Calculated properties

| Formula | Space group | System | Functional | RPA adsorption energy of O [eV] | CO adsorption energy E_ads calculated within the random-phase approximation (RPA) [eV] | E_ads(O) − E_ads(CO) (RPA) [eV] |
|---|---|---|---|---|---|---|
| CuPt2Tm | P4/mmm | (111) slab, sites: 1 | RPA, on RPBE's structures | -0.18 | -1.00 | 0.81 |